Computed values

Ba2Ti6O11N2 in Cm by r²SCAN+rVV10 -> Wad on Ag(111) (r²SCAN+rVV10) 0.56 J/m2, wetting ratio Wad/2γ with Ag(111) (r²SCAN+rVV10) 0.24